First-principles data

VSn2PtS8 [P2/m] by PBEsol+DMFT => Sommerfeld parameter γ 24.97 mJ/(mol K²)